DFT results

According to r2SCAN+U, RbNaUBr6 (No. 163) has a principal EFG component Vzz at the Rb site of -0.77 ×10²¹ V/m², an EFG asymmetry (Rb) of 0.00, an absolute value of eQV_zz/h at the rubidium nucleus of 2.49 MHz, a highest nuclear quadrupole resonance frequency of rubidium of 1.24 MHz, a principal EFG component Vzz at the Na site of 0.067 ×10²¹ V/m² and an EFG asymmetry (Na) of 0.00.
According to r2SCAN+U, LiInUCl6 (No. 163) has a principal EFG component Vzz at the Li site of -0.014 ×10²¹ V/m², an EFG asymmetry (Li) of 0.00, an absolute value of eQV_zz/h at the lithium nucleus of 0.013 MHz, a highest nuclear quadrupole resonance frequency of lithium of 0.007 MHz, a principal EFG component Vzz at the In site of -1.30 ×10²¹ V/m² and an EFG asymmetry (In) of 0.00.
According to DFT-r2SCAN, Zr3RhPdAuZn3 (P-6) has a principal EFG component Vzz at the Pd site of 13.4 ×10²¹ V/m², an EFG asymmetry (Pd) of 0.00, an absolute value of eQV_zz/h at the palladium nucleus of 214 MHz, a highest nuclear quadrupole resonance frequency of palladium of 64.1 MHz and an EFG asymmetry (Zn) of 1.
At the DFT-r2SCAN level, Sr2Ni2In3 (No. 12) shows a principal EFG component Vzz at the Sr site of -6.92 ×10²¹ V/m², an EFG asymmetry (Sr) of 0.52, an absolute value of eQV_zz/h at the strontium nucleus of 51.0 MHz, a highest nuclear quadrupole resonance frequency of strontium of 8.31 MHz, a principal EFG component Vzz at the Ni site of 2.02 ×10²¹ V/m² and an EFG asymmetry (Ni) of 0.60.
At the DFT-r2SCAN level, VPd9Ga2 (No. 123) shows a principal EFG component Vzz at the Ga site of 0.35 ×10²¹ V/m², an EFG asymmetry (Ga) of 0.00, an absolute value of eQV_zz/h at the gallium nucleus of 1.45 MHz and a highest nuclear quadrupole resonance frequency of gallium of 0.726 MHz.
According to r2SCAN+rVV10, Ba4AlSb4 (No. 137) has a principal EFG component Vzz at the Ba site of -3.59 ×10²¹ V/m², an EFG asymmetry (Ba) of 0.75, an absolute value of eQV_zz/h at the barium nucleus of 20.5 MHz, a highest nuclear quadrupole resonance frequency of barium of 11.2 MHz, a principal EFG component Vzz at the Al site of 0.29 ×10²¹ V/m² and an EFG asymmetry (Al) of 0.00.
At the DFT-r2SCAN level, Nd2InGe2 (No. 127) shows a principal EFG component Vzz at the In site of -8.87 ×10²¹ V/m², an EFG asymmetry (In) of 0.00, an absolute value of eQV_zz/h at the indium nucleus of 165 MHz, a highest nuclear quadrupole resonance frequency of indium of 27.6 MHz, a principal EFG component Vzz at the Ge site of -11.0 ×10²¹ V/m² and an EFG asymmetry (Ge) of 0.09.
At the r2SCAN+rVV10 level, La3AuO (Cmcm) shows a principal EFG component Vzz at the O site of -0.21 ×10²¹ V/m², an EFG asymmetry (O) of 0.91, an absolute value of eQV_zz/h at the oxygen nucleus of 0.132 MHz and a highest nuclear quadrupole resonance frequency of oxygen of 0.035 MHz.
At the DFT-r2SCAN level, CsLiThO3 (No. 63) shows a principal EFG component Vzz at the Cs site of 8.77 ×10²¹ V/m², an EFG asymmetry (Cs) of 0.36, an absolute value of eQV_zz/h at the cesium nucleus of 0.727 MHz, a highest nuclear quadrupole resonance frequency of cesium of 0.154 MHz, a principal EFG component Vzz at the Li site of -0.182 ×10²¹ V/m² and an EFG asymmetry (Li) of 0.61.
According to r2SCAN+rVV10, BaGa2Bi2 (No. 139) has a principal EFG component Vzz at the Ba site of -6.47 ×10²¹ V/m², an EFG asymmetry (Ba) of 0.00, an absolute value of eQV_zz/h at the barium nucleus of 36.9 MHz, a highest nuclear quadrupole resonance frequency of barium of 18.5 MHz, a principal EFG component Vzz at the Ga site of -7.31 ×10²¹ V/m² and an EFG asymmetry (Ga) of 0.00.
At the r2SCAN+rVV10 level, Al3Te3I (No. 62) shows a principal EFG component Vzz at the I site of 47.8 ×10²¹ V/m², an EFG asymmetry (I) of 0.18, an absolute value of eQV_zz/h at the iodine nucleus of 796 MHz and a highest nuclear quadrupole resonance frequency of iodine of 237 MHz.
According to DFT-r2SCAN, CaScOsO6 (No. 163) has a principal EFG component Vzz at the Ca site of -0.71 ×10²¹ V/m², an EFG asymmetry (Ca) of 0.00, an absolute value of eQV_zz/h at the calcium nucleus of 0.696 MHz, a highest nuclear quadrupole resonance frequency of calcium of 0.149 MHz, a principal EFG component Vzz at the Sc site of 1.53 ×10²¹ V/m² and an EFG asymmetry (Sc) of 0.00.